CaAg2SiSe2S2 [#5]; r2SCAN+D3(BJ); unit-cell volume: 354.9 Å³; number of atoms in the cell: 16
Na2CuZnF8 [#65]; r²SCAN; unit-cell volume (Z = 2): 298.8 Å³
ZnNi3O4 [#223]; r²SCAN; unit-cell volume (Z = 2): 148.6 Å³; volume per atom: 9.286 Å³
La3GdW6O23F [#1]; r²SCAN; unit-cell volume: 499.8 Å³; number of formula units Z: 1
Sr2Ca2Cd2P2BiSb [#8]; r²SCAN; unit-cell volume: 579.0 Å³; number of formula units Z: 2
FeCo2Ni [#119]; LDA; unit-cell volume: 81.53 Å³; number of atoms in the cell: 8
AgBaO2 [Cmcm]; r2SCAN+rVV10; unit-cell volume: 284.0 Å³; number of atoms in the cell: 16
TlGaSSe [#186]; HSE06+D3(BJ); unit-cell volume: 196.8 Å³; number of atoms in the cell: 8
Al6S7 [P21/m]; r²SCAN; unit-cell volume: 482.3 Å³; number of formula units Z: 2
AgGe2SbTe4 [Pm]; r²SCAN; unit-cell volume (8 atoms): 226.7 Å³
Sr2BiTaO6 [#12]; PBEsol; unit-cell volume (Z = 2): 292.2 Å³; volume per atom: 14.61 Å³
D022 TiAl3 [I4/mmm]; r²SCAN; unit-cell volume: 125.3 Å³; number of atoms in the cell: 8; volume per atom: 15.66 Å³
Cs3AlF6 [#225]; HSE06; unit-cell volume: 813.2 Å³; number of atoms in the cell: 40; volume per atom: 20.33 Å³
ScAu4In [F-43m]; r²SCAN; unit-cell volume (Z = 4): 467.0 Å³
In36OsTe18Se17 [#156]; r2SCAN+rVV10; unit-cell volume (Z = 1): 2265 Å³; volume per atom: 31.46 Å³
Rb2TlCd2Br7 [#139]; r2SCAN+rVV10; unit-cell volume: 810.2 Å³; number of atoms in the cell: 24; volume per atom: 33.76 Å³